- orthorhombic perovskite SrTcO<sub>3</sub> [#62]: r²SCAN shifted to the HSE06 gap calculated onset above band gap 0.22 eV, onset of direct absorption at 10 per μm 3.25 eV, direct absorption at 589 nm 0.00 per μm, efficiency of an ideal solar cell 0.5 μm thick by direct absorption 5.6 %
- Cu2GeS3 [Imm2], electrons: r²SCAN + spin-orbit coupling (remark: The undoped crystal's own electrons and holes change the coefficient by 10 μV/K or more up to 10¹⁹ per cm³ at 300 K, up to 10²⁰ at 600 K and up to 10²⁰ at 900 K, and the second set's often at heavier doping and lower temperature too. Those values hang on the overlap, and on giving electrons and holes the same relaxation time. r2SCAN can close a real gap. HSE06 gives these bands a gap of 0.65 eV) highest power factor over relaxation time (with a coefficient of at least 100 microvolt per K, 600 K) 23 ×10¹⁰ W/(m K² s)
- amorphous 42.9La<sub>2</sub>O<sub>3</sub>·57.1HfO<sub>2</sub>: r²SCAN+rVV10 (remark: a learned potential made the glass; this method failed its lab check; its conductivities tend to be low) Allen-Feldman thermal conductivity (100 K) 0.416 W/(m K), Allen-Feldman thermal conductivity (150 K) 0.550 W/(m K), Allen-Feldman thermal conductivity (200 K) 0.642 W/(m K), Allen-Feldman thermal conductivity (250 K) 0.703 W/(m K), Allen-Feldman thermal conductivity (400 K) 0.794 W/(m K), Allen-Feldman thermal conductivity (500 K) 0.820 W/(m K)
- MgPd<sub>2</sub>F<sub>8</sub> [#12]: HSE06 sizes of the largest moments within atomic spheres (Pd) 0.61 μB
- CrF3 [R-3c]: r²SCAN+U rms displacement along one axis at 0 K (Cr) 0.037 Å, rms displacement along one axis at 0 K (F) 0.059 Å
- MnBr3 [P-1]: r²SCAN+U+rVV10 electron mass within layers 2.3 m_e, electron density of states mass 6.7 m_e, effective density of conduction states at 300 K 4.4e+20 per cm³, distance to the next conduction band of its spin 2.67 eV, hole mass 4.3 m_e, hole mass within layers 3.6 m_e
- Pd<sub>2</sub>VTe<sub>3</sub> [#11]: r²SCAN+rVV10 volume 24 Å³ per atom
- CaAg<sub>4</sub>Bi [#216]: r2SCAN (remark: metallic, and in good metals electrons carry most of the heat) bulk over shear modulus 2.98, longitudinal sound speed 3.44 km/s, transverse sound speed 1.66 km/s, mean sound speed 1.86 km/s, Debye temperature 199 K, minimum lattice thermal conductivity 0.49 W/(m K)
- Mg<sub>4</sub>SnZnO<sub>6</sub> [#164]: PBEsol (remark: doubtful) mean electronic relative permittivity 6.977, long-wavelength refractive index (mean over directions) 2.641
- YMnC<sub>2</sub> [#38]: r2SCAN colour CIELAB (L*) 71, colour CIELAB (a*) -3, colour CIELAB (b*) 4, colour CIELAB (C*) 5
- amorphous 80.2SiO<sub>2</sub>·11.4B<sub>2</sub>O<sub>3</sub>·8.4Al<sub>2</sub>O<sub>3</sub>: r2SCAN (remark: a learned potential made the glass) static dielectric constant 3.91
- ScAl<sub>3</sub>(100) on CaTe(100): r²SCAN+rVV10 shortest distance across 3.04 Å, interface dipole 0.67 eV